DFT results

According to DFT (r2SCAN), F₈SnSr₂ (C2/m) has a unit cell volume (22 atoms) of 346.9 Å³.

According to DFT (r2SCAN), BaHIS (P6₃mc) has a unit cell volume (8 atoms) of 273.1 Å³ and a volume per atom of 34.14 Å³.

At the r²SCAN+rVV10 level, BaHo₂S₄ (Pnma) shows a cell volume (Z = 4) of 702.2 Å³ and a volume per atom of 25.08 Å³.

At the r²SCAN+rVV10 level, MgInGaTe4 (I-4) shows a conventional cell volume (Z = 2) of 466.2 Å³.

At the r²SCAN+rVV10 level, Zn5Te3Se2 (P-4m2) shows a cell volume V (80 atoms) of 2058 Å³.

At the Stillinger-Weber (force field) level, sphalerite (SZn) shows a cell volume V of 158.0 Å³ and a number of formula units Z of 4.

According to r²SCAN+rVV10, β-O₂Pb (P4₂/mnm) has a cell volume V of 83.76 Å³ and a number of formula units Z of 2.

At the DFT (r2SCAN) level, Au (Fm-3m) shows a conventional cell volume (4 atoms) of 70.12 Å³.

At the DFT (r2SCAN) level, AlSiTe₂Zr₂ (P4̄m2) shows a unit cell volume of 130.1 Å³, a number of formula units Z of 1 and a volume per atom of 21.68 Å³.

At the DFT-PBEsol level, Al₃CuLa₃Pd₂ (P6̄2m) shows a unit cell volume of 189.3 Å³ and a number of atoms in the cell of 9.

According to DFT (r2SCAN), B1 PbS has a conventional cell volume (Z = 4) of 213.2 Å³.

According to r²SCAN+rVV10, InTe₂Th₃ (Cmcm) has a cell volume of 738.2 Å³ and a number of formula units Z of 4.

At the MEAM (force field) level, Mn3Ni (Pm-3m) shows a unit cell volume (Z = 1) of 48.48 Å³ and a volume per atom of 12.12 Å³.

According to PET-MAD-S 1.6 (machine-learned potential), CaGeMg (P4/nmm) has a conventional cell volume (Z = 2) of 141.1 Å³.

According to DFT-PBEsol, HfTi2NbN4 (P2/m) has a unit-cell volume (Z = 1) of 81.05 Å³.

At the DFT (r2SCAN) level, CuS₇Sm₃Sn (P6₃) shows a unit-cell volume (Z = 2) of 533.3 Å³ and a volume per atom of 22.22 Å³.

According to rev-vdW-DF2, S₅TeW₃ (Cm) has a volume of the unit cell (Z = 2) of 349.5 Å³.

At the DFT (LDA) level, GeSeSnTe (R3m) shows a volume of the conventional unit cell (hexagonal axes) of 311.8 Å³, a number of formula units Z of 3 and a volume per atom of 25.98 Å³.

At the DFT (r2SCAN) level, CsRbAgAu (F-43m) shows a conventional cell volume (16 atoms) of 620.0 Å³.

At the r²SCAN+D3(BJ)-ATM level, LiTi (P4/nmm) shows a unit cell volume of 71.19 Å³, a number of formula units Z of 2 and a volume per atom of 17.80 Å³.

At the DFT (r2SCAN) level, B₂Co₂Y (I4/mmm) shows a cell volume of 117.9 Å³, a number of atoms in the cell of 10 and a volume per atom of 11.79 Å³.

At the DFT-PBEsol level, CrGe₂LiO₆ (C2/c) shows a cell volume of 441.4 Å³, a number of atoms in the cell of 40 and a volume per atom of 11.04 Å³.

According to revPBE, BaP₂Ru₂ (I4/mmm) has a unit-cell volume of 205.1 Å³ and a number of formula units Z of 2.

According to PET-OMat-S (machine-learned potential), ScNi2 (Fd-3m) has a unit cell volume of 327.6 Å³ and a number of atoms in the cell of 24.